First-principles data

BaRhBiSb (space group Cmcm) | r²SCAN+rVV10 | states at the Fermi level per eV per atom of its element (Ba 5d): 0.24 | states at the Fermi level per eV per atom of its element (Rh 4d): 0.43 | states at the Fermi level per eV per atom of its element (Bi 6s): 0.016 | states at the Fermi level per eV per atom of its element (Bi 6p): 0.33 | states at the Fermi level per eV per atom of its element (Sb 5s): 0.044 | states at the Fermi level per eV per atom of its element (Sb 5p): 0.29
Sc6SnAs3P2 (space group C2/m) | r²SCAN | formation energy: -1.40 eV per atom